Formula; Symmetry; Case; Functional; Ionisation energy of the defect's deepest level with respect to the closer band edge [eV]
Sr3MoO6; R-3; interstitial Co; r2SCAN, against HSE06's band edges; 1.90